cubic PbTe(100) grown on cubic KBr(100), coincidence cell 2
functional: r2SCAN+rVV10
work of separation: 0.238 J m-2
d_min (film–substrate): 3.41 angstrom
interface dipole (ID): 0.463 eV